crystal, space group, system, functional, remark, result
tetragonal BaPbSe₂, No. 123, -, PET-OMat-S (machine-learned potential), -, lowest optical phonon at the zone centre (negative if imaginary) -71.35 cm⁻¹
SrFeAl3, Pm-3m, -, r2SCAN, -, site moments (Sr) 0.06 μB; site moments (Fe) 0.94 μB
Cs2LiY(BH4)6, Fm-3, -, r2SCAN, -, mean Bader basin volume (Cs) 37.9 Å³; mean Bader basin volume (Li) 4.1 Å³; mean Bader basin volume (Y) 13.1 Å³; mean Bader basin volume (B) 3.4 Å³; mean Bader basin volume (H) 9.5 Å³
triclinic C₂₂H₁₀O₄, No. 2, -, HSE06, -, calculated least direct gap 2.67 eV; calculated band gap with spin-orbit coupling 2.67 eV
monoclinic NbTi₂SnS₈, No. 5, "two-dimensional crystal, 1 layer", PET-OMAD-S (machine-learned potential), doubtful: it includes the strain energy of another functional's geometry, energy of formation -0.99 eV per atom
monoclinic Hf₂Co₂Zn₃, No. 12, -, r2SCAN, -, "electrons per atom (filled shells, Hf 5d) 3.4; band centre from the Fermi level (filled shells, Hf 5d) -2.40 eV; electrons per atom (filled shells, Co 3d) 7.9; band centre from the Fermi level (filled shells, Co 3d) -2.24 eV; electrons per atom (filled shells, Zn 3d) 9.9; band centre from the Fermi level (filled shells, Zn 3d) -7.52 eV"
monoclinic ordered Hf₀.₅Zr₀.₅S₂, No. 12, "-4.5% uniaxial strain along [010], other dimensions held", HSE06+D3(BJ), -, calculated band gap 1.17 eV
monoclinic Na₂ZnPtO₄, No. 10, -, HSE06, -, calculated least direct gap 3.13 eV; calculated band gap with spin-orbit coupling 2.77 eV; density 7.02 g/cm³; energy above competing phases 21 meV/atom
Ca0.5Pb0.5Sn0.75Ge0.25O3/LaAlO3 on NdGaO3(001), -, -, a dielectric-dependent hybrid with spin–orbit coupling, this method failed a lab check: barrier for electrons, electron barrier from the first layer into the second 1.379 eV
tetragonal Rh₆IrGa, No. 123, -, r2SCAN, -, resistivity times mean free path along worst axis 13.9 ×10⁻¹⁶ Ω m²
orthorhombic La₅PtSb₂, No. 55, -, r2SCAN+rVV10, -, reflectance (450 nm) 36 %; reflectance (550 nm) 40 %; reflectance (633 nm) 45 %; reflectance (650 nm) 45 %
Ca2PdAl3, R-3m, -, r2SCAN, -, bulk modulus 73 GPa
tetragonal CoRh₅Zn₄, No. 123, -, r2SCAN, -, net moment 0.00 μB per atom
C10H18N4O3, Cmcm, -, r2SCAN+rVV10, -, volume 8.0 Å³ per atom
LaAgBiO, P4/nmm, -, r2SCAN, -, reflectance (450 nm) 38 %; reflectance (550 nm) 21 %; reflectance (633 nm) 20 %; reflectance (650 nm) 21 %
orthorhombic HfZr₂, No. 62, -, r2SCAN, -, "electrons per atom (filled shells, Hf 5d) 3.0; band centre from the Fermi level (filled shells, Hf 5d) -1.62 eV; electrons per atom (filled shells, Zr 4d) 3.1; band centre from the Fermi level (filled shells, Zr 4d) -1.62 eV"
cubic Nb₆AlSb, No. 200, -, r2SCAN, -, mean Bader basin volume (Nb) 17.6 Å³; mean Bader basin volume (Al) 14.7 Å³; mean Bader basin volume (Sb) 23.4 Å³
sinoite (Si₂N₂O), -, C dopant on a N site adjacent to a C dopant on a N site, r2SCAN, -, binding energy (positive if they attract) (C_N(+1) + C_N(+1) → C_N–C_N(+2)) 0.34 eV; binding energy (positive if they attract) (C_N(0) + C_N(0) → C_N–C_N(0)) -0.02 eV; binding energy (positive if they attract) (C_N(-1) + C_N(0) → C_N–C_N(-1)) 0.22 eV; binding energy (positive if they attract) (C_N(-1) + C_N(-1) → C_N–C_N(-2)) -0.82 eV
cubic NaBaAs, No. 216, -, MS2, -, calculated smallest direct gap 1.832 eV
tetragonal PtHg₂, No. 123, -, r2SCAN, -, interband ε2 (0.5 eV) 12; interband ε2 (0.75 eV) 18; interband ε2 (1 eV) 9.0; interband ε2 (1.25 eV) 5.3; interband ε2 (1.5 eV) 8.3; interband ε2 (2 eV) 9.4
tetragonal Mg₂Rh₂Al, No. 127, "Cd dopant on a Mg site, 1 in 12", r2SCAN, -, density of states within about 0.4 eV of the Fermi level 0.250 states/eV per atom
tetragonal ZrIn₃, No. 139, -, HSE06, without LO-TO splitting, top optical phonon 186 cm⁻¹
Cmcm Al2TiO5(010) on Fd-3m Ge(110), -, -, r2SCAN+rVV10 with HSE06 band edges, -, valence offset (film less substrate) -3.85 eV; conduction offset (film less substrate) 0.197 eV
rhombohedral B₇P₂As₃Sb₂, No. 160, -, PET-MAD-S 1.6 (machine-learned potential), without LO-TO splitting, top optical phonon 800 cm⁻¹